DFT results

Calculations on the (110) surface of TiIr (Pm-3m) (ending in TiIr over TiIr) with DFT (r2SCAN) yield a mean of the two principal surface stresses (tension positive) of 5.1 N/m.

With DFT (r2SCAN), we obtain for the (001) surface of pre-perovskite PbTiO3 (I4/m) (ending in half a plane of PbTiO3 over PbTiO3) a mean of the two principal surface stresses (tension positive) of 0.8 N/m.

With DFT (r2SCAN), we obtain for orthorhombic ScPdSi(101) surface (Pnma, orthorhombic) (ScSi-terminated, with Sc beneath) a mean of the two principal surface stresses (tension positive) of 0.0 N/m.

Calculations on monoclinic erbium oxide hydroxide(001) surface (P2_1/m, monoclinic) (O-terminated, with H beneath) with DFT (r2SCAN) yield a mean of the two principal surface stresses (tension positive) of 1.2 N/m.

With DFT (r2SCAN), we obtain for the (103) surface of EuCo2As2 (I4/mmm) (ending in Co over As) a mean of the two principal surface stresses (tension positive) of 0.3 N/m.

Calculations on the (101) surface of BaAl2Ge2 (I4/mmm) (ending in Ge over Al) with DFT (r2SCAN) yield a mean of the two principal surface stresses (tension positive) of 0.1 N/m.

With DFT (r2SCAN), we obtain for trigonal Tl2TiF6(0001) surface (P-3m1, trigonal) (Tl-terminated, with 3 F beneath) a mean of the two principal surface stresses (tension positive) of 0.1 N/m.

With DFT (r2SCAN), we obtain for the (110) surface of rock-salt TaC (Fm-3m) (ending in half a plane of TaC over TaC) a mean of the two principal surface stresses (tension positive) of 3.0 N/m.

Calculations on monoclinic Mg2PdGa2(010) surface (C2/m, monoclinic) (Mg2PdGa2-terminated, with Mg2PdGa2 beneath) with DFT (r2SCAN) yield a mean of the two principal surface stresses (tension positive) of 0.7 N/m.

Calculations on the (01-1) surface of In7Ga3 (P-1) (ending in half a plane of Ga over In) with DFT (r2SCAN) yield a mean of the two principal surface stresses (tension positive) of 0.1 N/m.

Calculations on the (0001) surface of Ho2CF2 (P-3m1) (ending in F over Ho) with DFT (r2SCAN) (remark: 4f levels left out) yield a mean of the two principal surface stresses (tension positive) of 2.5 N/m.

With DFT (r2SCAN), we obtain for hexagonal Cr5Si3B(10-10) surface (P6_3/mcm, hexagonal) (Si-terminated, with Cr beneath) a mean of the two principal surface stresses (tension positive) of 3.4 N/m.

Calculations on orthorhombic Cu2Si(001) surface (Immm, orthorhombic) (Cu-terminated, with Si beneath) with DFT (r2SCAN) yield a mean of the two principal surface stresses (tension positive) of 1.5 N/m.

Calculations on tetragonal uranium diarsenide(101) surface (P4/nmm, tetragonal) (As-terminated, with As and U beneath) with DFT (r2SCAN) yield a mean of the two principal surface stresses (tension positive) of 0.8 N/m.

With DFT (r2SCAN), we obtain for hexagonal Ba3MnN3(0001) surface (P6_3/m, hexagonal) (Ba3MnN3-terminated, with Ba3MnN3 beneath) a mean of the two principal surface stresses (tension positive) of 0.6 N/m.

With DFT (r2SCAN), we obtain for orthorhombic Tb2Ni2In(001) surface (Cmmm, orthorhombic) (terminated by half a plane of Tb, with Ni2In beneath) a mean of the two principal surface stresses (tension positive) of 0.9 N/m.

Calculations on the (1-10) surface of C7H12Li2O11S (P-1) (ending in O over H) with r2SCAN+rVV10 yield a mean of the two principal surface stresses (tension positive) of 0.1 N/m.

Calculations on tetragonal LaNiPtGa2(103) surface (P4/nmm, tetragonal) (NiGa-terminated, with Pt beneath) with DFT (r2SCAN) yield a mean of the two principal surface stresses (tension positive) of 1.1 N/m.

With DFT (r2SCAN), we obtain for the (110) surface of La2Rh3Sn5 (Ibam) (ending in half a plane of Rh over Sn) a mean of the two principal surface stresses (tension positive) of 0.4 N/m.

Calculations on monoclinic ZnRuO4(001) surface (P2/c, monoclinic) (O-terminated, with O and ZnRu beneath) with DFT (r2SCAN) yield a mean of the two principal surface stresses (tension positive) of -0.9 N/m.

With DFT (r2SCAN), we obtain for monoclinic Pd5Ge(11-2) surface (C2/m, monoclinic) (terminated by 2 Pd, with PdGe beneath) a mean of the two principal surface stresses (tension positive) of 1.9 N/m.

Calculations on tetragonal Sc3Mg2(101) surface (P4/mmm, tetragonal) (ScMg-terminated, with ScMg and 2 Sc beneath) with DFT (r2SCAN) yield a mean of the two principal surface stresses (tension positive) of 1.5 N/m.

With r2SCAN+U, we obtain for the (11-20) surface of Ce(HCO2)3 (R3m) (ending in O over H, C and O) a mean of the two principal surface stresses (tension positive) of 0.2 N/m.

With r2SCAN+rVV10, we obtain for tetragonal Tl2HgSnSe4(100) surface (I-42m, tetragonal) (terminated by 2 Se, with Tl2HgSn beneath) a mean of the two principal surface stresses (tension positive) of 0.2 N/m.